Calculated properties

Calculations on Al₂CuTi₃C [Fd3̄m] with DFT-r2SCAN yield a cell volume V (112 atoms) of 1518 Å³ and a volume per atom of 13.55 Å³.
With revTPSS, we obtain for ordered Sn₀.₅Ge₀.₅ [P6₃mc] a cell volume V of 115.5 Å³ and a number of atoms in the cell of 4.
With DFT-r2SCAN, we obtain for AlGa₂BAs₄ [P3m1] a cell volume V (Z = 1) of 164.3 Å³.
Calculations on GaAlIn₂NAs₃ [Cm] with DFT-r2SCAN yield a cell volume V of 346.8 Å³ and a number of formula units Z of 2.
Calculations on Zn4SSe3 [P3m1] with PET-MAD-S 1.6 (machine-learned potential) yield a cell volume V (8 atoms) of 175.7 Å³ and a volume per atom of 21.97 Å³.
Calculations on hexagonal Li₃Sb [P6₃/mmc] with PET-OMAD-S (machine-learned potential) yield a cell volume V of 153.9 Å³ and a number of formula units Z of 2.
With DFT-r2SCAN, we obtain for CuLa₂N₃ [Immm] a cell volume V of 180.4 Å³ and a number of atoms in the cell of 12.
Calculations on NbRb₃Se₃Te [R3m] with DFT-HSE06 yield a cell volume V (hexagonal axes, 24 atoms) of 925.0 Å³ and a volume per atom of 38.54 Å³.
Calculations on C₄H₅BrN₂O [P1̄] with PET-OMat-S+D3(BJ) (machine-learned potential) yield a cell volume V of 282.4 Å³, a number of formula units Z of 2 and a volume per atom of 10.86 Å³.
Calculations on Cd₃HgSTe₃ [R3m] with DFT-r2SCAN yield a cell volume V (hexagonal axes) of 785.6 Å³, a number of formula units Z of 3 and a volume per atom of 32.73 Å³.
Calculations on NaCo4O8 [R-3m] with DFT-r2SCAN yield a cell volume V (hexagonal axes) of 452.4 Å³ and a number of formula units Z of 3.
Calculations on CoNaS₂ [I4̄2d] with DFT-PBE yield a cell volume V (Z = 4) of 317.0 Å³.
Calculations on NbAg₃O₄ [I4̄2m] with DFT-HSE06 yield a cell volume V (16 atoms) of 267.3 Å³.
With DFT-r2SCAN, we obtain for LaAsP [P21/c] a cell volume V of 290.8 Å³ and a number of atoms in the cell of 12.
Calculations on Sc₄SbGaN₂ [P6̄m2] with MS-PBEl yield a cell volume V (Z = 1) of 132.6 Å³.
With PET-OMat-S (machine-learned potential), we obtain for TaHfN [Pm] a cell volume V of 172.0 Å³, a number of atoms in the cell of 12 and a volume per atom of 14.33 Å³.
Calculations on Tc₂N [P6₃/mmc] with rev-vdW-DF2 yield a cell volume V of 67.02 Å³ and a number of formula units Z of 2.
Calculations on VRbOCl₄ [C2] with PET-OMat-S (machine-learned potential) (remark: doubtful: it relaxed to a cell whose proportions differ from the given one's by over 8%) yield a cell volume V (14 atoms) of 416.8 Å³ and a volume per atom of 29.77 Å³.
With DFT-r2SCAN, we obtain for In₂Zr₄BN [P3̄m1] a cell volume V of 149.1 Å³ and a number of atoms in the cell of 8.
Calculations on Ru₃Ta [Pm3̄m] with DFT (LDA) yield a cell volume V of 56.01 Å³ and a number of atoms in the cell of 4.
Calculations on SnGeS4 [I41/a] with r2SCAN+D3(BJ) yield a cell volume V of 578.8 Å³ and a number of formula units Z of 4.
With DFT-r2SCAN, we obtain for BiMn₄Sb₃ [Pmm2] a cell volume V of 178.4 Å³, a number of atoms in the cell of 8 and a volume per atom of 22.30 Å³.
With PBE+D3(BJ), we obtain for ReWS₃Te [P3m1] a cell volume V (Z = 1) of 114.9 Å³.
With DFT-r2SCAN, we obtain for KClO₂ [Cmcm] a cell volume V of 285.6 Å³ and a number of atoms in the cell of 16.
Calculations on Fe₆LiGe₄ [R3̄m] with DFT-PBEsol yield a cell volume V (hexagonal axes) of 408.2 Å³, a number of formula units Z of 3 and a volume per atom of 12.37 Å³.
Calculations on In₄Cr [Im3̄m] with HISS yield a cell volume V of 229.9 Å³ and a number of atoms in the cell of 10.
Calculations on CuGd₃O₆ [P1̄] with SevenNet-l3i5+D3(BJ) (machine-learned potential) yield a cell volume V (10 atoms) of 133.5 Å³ and a volume per atom of 13.35 Å³.
With r2SCAN+rVV10, we obtain for MnFeTe2 [P-4m2] a cell volume V of 106.9 Å³ and a number of formula units Z of 1.
With DFT-r2SCAN, we obtain for Ba2Sr3Si7 [P-62m] a cell volume V (12 atoms) of 318.7 Å³.
With DFT-r2SCAN, we obtain for Mn₂NiRaO₆ [C2/m] a cell volume V (Z = 2) of 276.4 Å³.
Calculations on ordered Ta₀.₅Nb₀.₅Al₃ [Cmmm] with DFT-r2SCAN yield a cell volume V of 250.7 Å³ and a number of atoms in the cell of 16.
With DFT-r2SCAN, we obtain for NbS [Fm3̄m] a cell volume V (8 atoms) of 132.3 Å³.